First-principles data

According to Stillinger-Weber (force field), rhombohedral Cd$_2$Hg$_3$S$_3$Se$_2$ (R3m) has a unit cell volume (hexagonal axes) of 784.9 Å³ and a number of atoms in the cell of 30.